Simulation summary

r2SCAN run on MgHg2Zn3Te6 in Pmm2 finished: unit-cell volume = 379.5 Å³, number of atoms in the cell = 12
r2SCAN run on Os2FeSi in No. 225 finished: cell volume (16 atoms) = 206.4 Å³
r²SCAN+D3(BJ)-ATM run on SiO2 (silicon(IV) oxide) in No. 72 finished: unit-cell volume = 455.8 Å³, number of atoms in the cell = 36
AM05 run on Rb2CuCl4 (rubidium tetrachlorocuprate(II)) in No. 64 finished: unit cell volume = 816.2 Å³, number of formula units Z = 4